Calculated properties

Compound & Symmetry & Case & Theory & mh* (harmonic average over directions) [mₑ] & Energy relative to the unstrained structure [meV per atom] & Stress in shear [GPa] \\
\hline
Si2N2O & Cmc21 & +2.4% shear strain between [100] and [010] & DFT-PBEsol & 2.337 & 1.571 & 1.744 \\